Computed values

Q: What does DFT-HSE06 give for GeLi2S4Zn [I-4]?
A: The static dielectric constant is 7.2.

Task: estimate the DFT-HSE06 result for bixbyite In2O3 [Ia-3].
Answer: static dielectric constant 10.5

Q: What does DFT-r2SCAN give for SrC2N2Se2 [C2/c] (on the lattice of CaC2N2Se2)?
A: The static dielectric constant is 6.9.

Task: estimate the r2SCAN and HSE06 result for CuF2MoO3 [P21/m].
Answer: static dielectric constant 25.7

Task: estimate the r2SCAN and PBEsol+U result for 6H-perovskite Ba3O9Ru2Sm (remark: has imaginary modes).
Answer: static dielectric constant 27.1

Q: What does DFT-r2SCAN give for B3LuO6 [Ibam]?
A: The static dielectric constant is 8.4.

Task: estimate the r2SCAN and r2SCAN+rVV10 result for BiO(NO3) [Pcca].
Answer: static dielectric constant 29.7

Task: estimate the DFT-r2SCAN result for SZn [P3m1].
Answer: static dielectric constant 8.5
Experiment gives SZn (phase not stated) a static permittivity of 8.4.

Q: What does DFT-PBEsol give for GaO4Sb [P2/c]?
A: The static dielectric constant is 13.7.

Task: estimate the r2SCAN+D3(BJ) result for AuCsH3 [I4/mmm].
Answer: static dielectric constant 7.4

Task: estimate the DFT-r2SCAN result for Cl3La3O6W [P63/m].
Answer: static dielectric constant 17.1

Q: What does DFT-r2SCAN give for NiAs-type MgSe [P63/mmc]?
A: The static dielectric constant is 14.8.

Task: estimate the DFT-r2SCAN result for Ag2O4S [I-42m].
Answer: static dielectric constant 10.5

Q: What does r2SCAN+D3(BJ)-ATM give for HgMoO4 [C2/c]?
A: The static dielectric constant is 12.1.

Task: estimate the r2SCAN and HSE06 result for Cd2Ru2O7 [Fd-3m].
Answer: static dielectric constant 38.0

Q: What does BLYP give for Hg3S4Sn [P-43m] (remark: doubtful)?
A: The static dielectric constant is 23.2.

Task: estimate the r2SCAN+U and HSE06 result for LiNbO3-type LiO3U.
Answer: static dielectric constant 24.7

Q: What does DFT-r2SCAN give for Cl6OYb4 [P63mc]?
A: The static dielectric constant is 9.7.

Q: What does r2SCAN+D3(BJ)-ATM give for NaLuBi2O6 [R3] (remark: doubtful)?
A: The static dielectric constant is 21.0.

Task: estimate the r2SCAN and r2SCAN+rVV10 result for Ag2BaS2Se2Si [C2].
Answer: static dielectric constant 11.7

Task: estimate the r2SCAN and r2SCAN+rVV10 result for As3Ba3NbO [Pnma].
Answer: static dielectric constant 13.7

Task: estimate the PBE0 result for rock-salt YbS [Fm-3m].
Answer: static dielectric constant 12.8
Measurements on it find a static permittivity of 9.6 (77 K).

Q: What does DFT-r2SCAN give for GeO8S2 [R3]?
A: The static dielectric constant is 6.9.

Task: estimate the r2SCAN+U and HSE06 result for Ga2O9V4 [C2/c].
Answer: static dielectric constant 16.4

Q: What does DFT-PBEsol give for CsHSe [P21/m]?
A: The static dielectric constant is 6.7.

Task: estimate the DFT-PBEsol result for KCa2InCl6 [R3].
Answer: static dielectric constant 10.4

Q: What does r2SCAN and HSE06 give for Gd4Hf3O12 [P-1]?
A: The static dielectric constant is 18.9.

Q: What does DFT-PBEsol give for Mg5SSe4 [I4/mmm] (+1.5% biaxial strain in the (001) plane, other dimensions held)?
A: The static dielectric constant is 22.2.

Q: What does DFT-PBEsol give for AgRhS2 [R-3m] (remark: doubtful)?
A: The static dielectric constant is 14.5.

Q: What does DFT-r2SCAN give for Ba3In2O6 [I4/mmm] (+1% uniaxial strain along [110])?
A: The static dielectric constant is 23.1.

Task: estimate the DFT-r2SCAN result for Se3TeZn4 [I-42m].
Answer: static dielectric constant 9.9

Task: estimate the DFT-PBEsol result for CaS4Sr3 [Pm-3m].
Answer: static dielectric constant 12.9